Simulation summary

Compound & Space group & Method & Largest longitudinal piezoelectric voltage coefficient [mV m/N] & Largest coupling of a longitudinal thickness vibration [%] & Largest coupling of a shear thickness vibration [%] & Largest harvesting figure e31,f²/ε [GPa] \\
\hline
MgMnS2 & Pmn21 & r²SCAN+rVV10, with HSE06's ε∞ & 96.0 & 0.2 & 0.9 & 0.6 \\